First-principles data

compound & space group & theory & remark & result \\
\hline
Pu6UO12 & R-3 & r2SCAN meta-GGA & - & total spin moment 30.00 μB/formula unit \\
Be3Pd2B & R-3m & DFT-LDA & - & total magnetization per formula unit 0.00 Bohr magnetons \\
Ga2MnTi & Cmmm & r2SCAN meta-GGA & another spin order may be lower & net moment 2.69 μB/formula unit \\
Na3Sr2SbO6 & Fddd & PBE0 & - & net moment 0.00 μB/formula unit \\
Sc2V2O7 & P-1 & r²SCAN+U & - & net magnetic moment 2.00 μB per formula unit \\
LaMn2Si2 & I4/mmm & DFT (PBEsol) & the magnetic order is undecided & magnetic moment 0.00 μB per formula unit \\
ErAlF6 & Fm-3m & r²SCAN+rVV10 & 4f moments left out & total spin moment 0.00 μB/formula unit \\
Cr2Cu2Pb2TeS5 & Pm & DFT-LDA & another spin order may be lower & net magnetic moment 6.0 μB per formula unit \\
WScB4 & Cmmm & r2SCAN meta-GGA & - & magnetic moment 0.00 μB per formula unit \\
CaMg4SnBi2 & R-3m & HSE06 hybrid DFT & - & magnetic moment per formula unit 0.00 μB \\
NiMgLa2O6 & C2/m & r²SCAN+U & - & magnetic moment per formula unit 0.00 μB \\
ErBiO3 & R3c & HSE06 hybrid DFT & 4f moments left out & net moment 0.00 μB/formula unit \\
Mn3Cr3O8 & R-3m & DFT (PBEsol) & not the ground state & total spin moment per formula unit 22.95 μB \\
Al2USi & P4/mmm & r2SCAN meta-GGA & - & total spin moment 0.00 μB per formula unit \\
CoReSi & Imma & r2SCAN meta-GGA & - & net moment 0.00 μB/formula unit \\
BaSrSbVO6 & Pm & LDA+U & another spin order may be lower & total spin moment per formula unit 0.75 μB \\